Formula  Space group  Theory  Remark  Result
GaSe  P-6m2  r2SCAN + SOC  -  intrinsic Seebeck coefficient along the a axis at 900 K -662 μV/K; undoped c-axis Seebeck coefficient at 900 K 458 μV/K
Sb<sub>16</sub>Se<sub>21</sub>S<sub>3</sub>  P-1  r2SCAN + SOC  The undoped crystal's own electrons and holes change the coefficient by 10 μV/K or more up to 10¹⁸ per cm³ at 900 K, and the second set's often at heavier doping and lower temperature too. Those values hang on the gap, and on giving electrons and holes the same relaxation time. r2SCAN usually makes a gap too narrow  thermoelectric power of the undoped crystal along its lowest-resistivity direction at 600 K -790 μV/K; thermoelectric power of the undoped crystal along its lowest-resistivity direction at 900 K -561 μV/K; intrinsic thermopower along the second most conductive direction at 600 K 66 μV/K; intrinsic thermopower along the second most conductive direction at 900 K -10 μV/K; undoped Seebeck coefficient along the third-best conducting direction at 600 K -80 μV/K; undoped Seebeck coefficient along the third-best conducting direction at 900 K -182 μV/K
AgCd2GaS4  I-42m  r2SCAN + SOC  -  thermopower S (undoped, T = 900 K) -663 μV/K
AgZn2GaO4  I-42m  HSE06 + SOC  -  intrinsic Seebeck coefficient along the a axis at 900 K -747 μV/K; undoped c-axis Seebeck coefficient at 900 K -842 μV/K
CaMg<sub>2</sub>As<sub>2</sub>  P-3m1  HSE06 + SOC  -  thermopower S (undoped, T = 900 K) -321 μV/K
Nb<sub>2</sub>Rh<sub>2</sub>InSb  I-42d  HSE06 + SOC  -  intrinsic Seebeck coefficient along the a axis at 600 K 40 μV/K; intrinsic Seebeck coefficient along the a axis at 900 K 56 μV/K; undoped c-axis Seebeck coefficient at 600 K -517 μV/K; undoped c-axis Seebeck coefficient at 900 K -379 μV/K
Cu<sub>2</sub>CdSnSeS<sub>3</sub>  Cm  HSE06 + SOC  -  thermoelectric power of the undoped crystal along its lowest-resistivity direction at 600 K -570 μV/K; thermoelectric power of the undoped crystal along its lowest-resistivity direction at 900 K -370 μV/K; intrinsic thermopower along the second most conductive direction at 600 K -444 μV/K; intrinsic thermopower along the second most conductive direction at 900 K -276 μV/K; undoped Seebeck coefficient along the third-best conducting direction at 600 K -572 μV/K; undoped Seebeck coefficient along the third-best conducting direction at 900 K -351 μV/K
3R-MoSeS  R3m  HSE06 + SOC  -  intrinsic Seebeck coefficient along the a axis at 900 K -82 μV/K; undoped c-axis Seebeck coefficient at 900 K -80 μV/K
Ba<sub>2</sub>SrSnO  Imma  r2SCAN + SOC  The undoped crystal's own electrons and holes change the coefficient by 10 μV/K or more up to 10¹⁹ per cm³ at 300 K, up to 10²⁰ at 600 K and up to 10²⁰ at 900 K, and the second set's often at heavier doping and lower temperature too. Those values, of which some even have their sign reversed, hang on the overlap, and on giving electrons and holes the same relaxation time. r2SCAN can close a real gap. HSE06 gives these bands no gap  intrinsic Seebeck coefficient along the a axis at room temperature -32 μV/K; intrinsic Seebeck coefficient along the a axis at 600 K -31 μV/K; intrinsic Seebeck coefficient along the a axis at 900 K -21 μV/K; undoped b-axis Seebeck coefficient at room temperature -2 μV/K; undoped b-axis Seebeck coefficient at 600 K 32 μV/K; undoped b-axis Seebeck coefficient at 900 K 33 μV/K
TmRh₃C  Pm3̄m  HSE  -  thermopower S (undoped, T = 300 K) -6 μV/K; thermopower S (undoped, T = 600 K) -5 μV/K; thermopower S (undoped, T = 900 K) 9 μV/K
Ba<sub>2</sub>CaGa<sub>2</sub>As<sub>4</sub>  C2/m  r2SCAN + SOC  The undoped crystal's own electrons and holes change the coefficient by 10 μV/K or more up to 10¹⁸ per cm³ at 300 K, up to 10²⁰ at 600 K and up to 10²⁰ at 900 K, and the second set's often at heavier doping and lower temperature too. Those values, of which some even have their sign reversed, hang on the gap, and on giving electrons and holes the same relaxation time. r2SCAN usually makes a gap too narrow. HSE06 gives these bands a gap of 0.52 eV  thermopower S (undoped, T = 300 K) -186 μV/K; thermopower S (undoped, T = 600 K) -109 μV/K; thermopower S (undoped, T = 900 K) -86 μV/K
ZrCuSiP  P4/nmm  r2SCAN + SOC  The undoped crystal's own electrons and holes change the coefficient by 10 μV/K or more up to 10²¹ per cm³ at 300 K, up to 10²¹ at 600 K and up to 10²¹ at 900 K, and the second set's often at heavier doping and lower temperature too. Those values, of which some even have their sign reversed, hang on the overlap, and on giving electrons and holes the same relaxation time. r2SCAN can close a real gap. HSE06 gives these bands no gap  thermopower S (undoped, T = 300 K) -7 μV/K; thermopower S (undoped, T = 600 K) -14 μV/K; thermopower S (undoped, T = 900 K) -16 μV/K
K2CuP  Cmcm  r2SCAN + SOC  The undoped crystal's own electrons and holes change the coefficient by 10 μV/K or more up to 10¹⁸ per cm³ at 900 K, and the second set's often at heavier doping and lower temperature too. Those values hang on the gap, and on giving electrons and holes the same relaxation time. r2SCAN usually makes a gap too narrow. HSE06 gives these bands a gap of 1.88 eV  intrinsic Seebeck coefficient along the a axis at 900 K -724 μV/K; undoped b-axis Seebeck coefficient at 900 K -513 μV/K; undoped c-axis Seebeck coefficient at 900 K -663 μV/K
CuNbS<sub>3</sub>  Pnma  r2SCAN + SOC  The undoped crystal's own electrons and holes change the coefficient by 10 μV/K or more up to 10¹⁹ per cm³ at 600 K and up to 10²⁰ at 900 K, and the second set's often at heavier doping and lower temperature too. Those values hang on the gap, and on giving electrons and holes the same relaxation time. r2SCAN usually makes a gap too narrow  thermopower S (undoped, T = 300 K) 191 μV/K; thermopower S (undoped, T = 600 K) 96 μV/K; thermopower S (undoped, T = 900 K) 57 μV/K
θ-TaN  P-6m2  HSE06 + SOC  -  intrinsic Seebeck coefficient along the a axis at room temperature -9 μV/K; intrinsic Seebeck coefficient along the a axis at 600 K 18 μV/K; intrinsic Seebeck coefficient along the a axis at 900 K 41 μV/K; undoped c-axis Seebeck coefficient at room temperature 24 μV/K; undoped c-axis Seebeck coefficient at 600 K 54 μV/K; undoped c-axis Seebeck coefficient at 900 K 72 μV/K
Sn<sub>3</sub>Se<sub>2</sub>S<sub>2</sub>  C2/m  r2SCAN + SOC  The undoped crystal's own electrons and holes change the coefficient by 10 μV/K or more up to 10¹⁸ per cm³ at 600 K and up to 10¹⁹ at 900 K, and the second set's often at heavier doping and lower temperature too. Those values, of which some even have their sign reversed, hang on the gap, and on giving electrons and holes the same relaxation time. r2SCAN usually makes a gap too narrow. HSE06 gives these bands a gap of 0.94 eV  thermoelectric power of the undoped crystal along its lowest-resistivity direction at room temperature -850 μV/K; thermoelectric power of the undoped crystal along its lowest-resistivity direction at 600 K -437 μV/K; thermoelectric power of the undoped crystal along its lowest-resistivity direction at 900 K -293 μV/K; intrinsic thermopower along the second most conductive direction at room temperature -565 μV/K; intrinsic thermopower along the second most conductive direction at 600 K -334 μV/K; intrinsic thermopower along the second most conductive direction at 900 K -279 μV/K
SrLa2Ta2N6  I4/mmm  HSE06 + SOC  -  intrinsic Seebeck coefficient along the a axis at 600 K -149 μV/K; intrinsic Seebeck coefficient along the a axis at 900 K -127 μV/K
Ge2SiS6  Ibam  r2SCAN + SOC  -  intrinsic Seebeck coefficient along the a axis at 900 K -537 μV/K; undoped c-axis Seebeck coefficient at 900 K -443 μV/K
Y<sub>2</sub>S<sub>3</sub>  Pnma  HSE06 + SOC  -  thermopower S (undoped, T = 900 K) -398 μV/K
Ge2TeSe  R3m  r2SCAN + SOC  The undoped crystal's own electrons and holes change the coefficient by 10 μV/K or more up to 10¹⁸ per cm³ at 300 K, up to 10¹⁹ at 600 K and up to 10²⁰ at 900 K, and the second set's often at heavier doping and lower temperature too. Those values, of which some even have their sign reversed, hang on the gap, and on giving electrons and holes the same relaxation time. r2SCAN usually makes a gap too narrow. HSE06 gives these bands a gap of 0.30 eV  thermopower S (undoped, T = 300 K) -92 μV/K; thermopower S (undoped, T = 600 K) -89 μV/K; thermopower S (undoped, T = 900 K) -88 μV/K
RhSiTe  P2<sub>1</sub>/c  r2SCAN + SOC  The undoped crystal's own electrons and holes change the coefficient by 10 μV/K or more up to 10¹⁸ per cm³ at 600 K and up to 10¹⁹ at 900 K, and the second set's often at heavier doping and lower temperature too. Those values hang on the gap, and on giving electrons and holes the same relaxation time. r2SCAN usually makes a gap too narrow. HSE06 gives these bands a gap of 0.95 eV  undoped Seebeck coefficient along the third-best conducting direction at room temperature -416 μV/K; undoped Seebeck coefficient along the third-best conducting direction at 600 K -204 μV/K; undoped Seebeck coefficient along the third-best conducting direction at 900 K -113 μV/K
Ag<sub>9</sub>BS<sub>6</sub>  P1  HSE06 + SOC  -  thermoelectric power of the undoped crystal along its lowest-resistivity direction at 900 K -568 μV/K; intrinsic thermopower along the second most conductive direction at 900 K -527 μV/K; undoped Seebeck coefficient along the third-best conducting direction at 900 K -546 μV/K
BiIn<sub>2</sub>Te<sub>4</sub>  P4/nnc  HSE06 + SOC  -  intrinsic Seebeck coefficient along the a axis at 600 K 778 μV/K; intrinsic Seebeck coefficient along the a axis at 900 K 538 μV/K; undoped c-axis Seebeck coefficient at 600 K 503 μV/K; undoped c-axis Seebeck coefficient at 900 K 364 μV/K
BaSb  P-62m  HSE06 + SOC  -  intrinsic Seebeck coefficient along the a axis at room temperature 379 μV/K; intrinsic Seebeck coefficient along the a axis at 600 K 282 μV/K; intrinsic Seebeck coefficient along the a axis at 900 K 246 μV/K; undoped c-axis Seebeck coefficient at room temperature -699 μV/K; undoped c-axis Seebeck coefficient at 600 K -452 μV/K; undoped c-axis Seebeck coefficient at 900 K -378 μV/K